{"formula": "ferroelectric orthorhombic HfO₂", "case": "Oᵢ-Oᵢ complex", "xc": "HSE06", "remark": "O_i–O_i(-4) may not be converged", "binding energy (Oᵢ⁻² + Oᵢ⁻² → (Oᵢ–Oᵢ)⁻⁴, positive = bound) [eV]": 0.47}